Simulation summary

Sc₃ZrO (space group Cm) | DFT-r2SCAN | net magnetic moment 0.00 μB/formula unit
LuCuO₃ (space group Pbcm) | r2SCAN+U | total spin moment per formula unit 0.00 μB
In₂O₃ (space group Pbcn) | DFT-HSE06 | total magnetic moment 0.00 μB per formula unit
HoGa₆ (space group P4/nbm) | DFT-r2SCAN (remark: 4f moments left out) | net moment per formula unit 0.00 μB
AlP (space group Aem2) | DFT-HSE06 | total magnetic moment 0.00 μB per formula unit
MgTa₂N₄ (space group Cmcm) | DFT-r2SCAN | total spin moment 0.00 μB/formula unit
CuZn₄Al (space group P3m1) | DFT-r2SCAN | total magnetic moment 0.00 μB/formula unit
RePS (space group Pmn21) | DFT-r2SCAN | net magnetic moment per formula unit 0.00 μB